Calculated properties

PBEsol+DMFT run on titanium monosulphide (TiS) [P6_3/mmc, No. 194] finished: Sommerfeld constant = 4.746 mJ/(mol K²)
PBEsol+DMFT run on CoNi5Rh4 [C2/m, No. 12] finished: Sommerfeld constant = 104.5 mJ/(mol K²)